{"compound": "Pb2V3O9", "space_group": "P1", "method": "r2SCAN+U", "mean electron effective mass [m_e]": 4.10}
{"compound": "MgMn3TiO8", "space_group": "Cm", "method": "r2SCAN+U", "mean electron effective mass [m_e]": 3.50}
{"compound": "KTl3Co2Cl8", "space_group": "P-3m1", "method": "r2SCAN+U+rVV10", "mean electron effective mass [m_e]": 22.00}
{"compound": "ZnSO4", "space_group": "Pnma", "method": "r2SCAN meta-GGA", "mean electron effective mass [m_e]": 0.48}
{"compound": "Ga2AlN3", "space_group": "Imm2", "method": "r2SCAN meta-GGA", "mean electron effective mass [m_e]": 0.24}
{"compound": "BaZnMo2O8", "space_group": "P-3m1", "method": "r2SCAN meta-GGA", "mean electron effective mass [m_e]": 5.50}
{"compound": "AgY3As2Te2", "space_group": "P-4m2", "method": "DFT (PBEsol)", "remark": "doubtful: it relaxed to a cell whose proportions differ from the given one's by over 8%", "mean electron effective mass [m_e]": 0.67}
{"compound": "Ba2Ni3F10", "space_group": "C2/m", "method": "r2SCAN+U", "mean electron effective mass [m_e]": 14.00}
{"compound": "YBi15O24", "space_group": "Pm", "method": "r2SCAN meta-GGA", "mean electron effective mass [m_e]": 0.37}
{"compound": "ScTeI", "space_group": "Pmmn", "system": "two-dimensional (2D) nanosheet, thickness 1 layer", "method": "r2SCAN+D3(BJ)", "remark": "doubtful", "mean electron effective mass [m_e]": 2.17}
{"compound": "Ba3PbW2O6F8", "space_group": "P1", "system": "on the lattice of Ba3CaW2O6F8", "method": "r2SCAN meta-GGA", "remark": "doubtful", "mean electron effective mass [m_e]": 2.30}
{"compound": "C8H6FNO", "space_group": "P2_1", "method": "r2SCAN+rVV10", "mean electron effective mass [m_e]": 4.90}
{"compound": "Al2TeS4", "space_group": "C2/m", "method": "r2SCAN+D3(BJ)", "mean electron effective mass [m_e]": 0.43}
{"compound": "Sc4Ta3NbO16", "space_group": "C2", "method": "DFT (PBEsol)", "mean electron effective mass [m_e]": 1.87}
{"compound": "RaHgBr4", "space_group": "I4_1/amd", "method": "r2SCAN+rVV10", "mean electron effective mass [m_e]": 0.34}
{"compound": "Y2SSe2", "space_group": "R3m", "method": "r2SCAN+D3(BJ)", "mean electron effective mass [m_e]": 0.72}
{"compound": "SnC2O4", "space_group": "C2/c", "system": "under biaxial strain of -1.5% in the (001) plane", "method": "rev-vdW-DF2", "remark": "doubtful", "mean electron effective mass [m_e]": 4.05}
{"compound": "CuGaAl4Se8", "space_group": "P-42m", "method": "r2SCAN meta-GGA", "mean electron effective mass [m_e]": 0.33}
{"compound": "Y2TiTe4", "space_group": "C2/m", "method": "r2SCAN+rVV10", "mean electron effective mass [m_e]": 1.00}
{"compound": "hexagonal MnTe", "method": "r2SCAN+rVV10", "mean electron effective mass [m_e]": 0.80}
{"compound": "Cs3K3MnCl8", "space_group": "R-3m", "method": "r2SCAN+U+rVV10", "mean electron effective mass [m_e]": 0.52}
{"compound": "Fe(SeO4)Cl", "space_group": "P4/nmm", "method": "r2SCAN+U", "mean electron effective mass [m_e]": 12.00}
{"compound": "CaSn2Se3", "space_group": "P-3m1", "method": "SCAN+rVV10", "mean electron effective mass [m_e]": 0.18}
{"compound": "rhombohedral S", "space_group": "R-3", "system": "+2.25% biaxial strain in the (0001) plane", "method": "HSE06+D3", "mean electron effective mass [m_e]": 1.29}